First-principles data

Formula & Space group & Method & Cell volume (12 atoms) [Å³] \\
\hline
ScU₃Co₆Ge₂ & P3m1 & SevenNet-0 (machine-learned potential) & 176.4 \\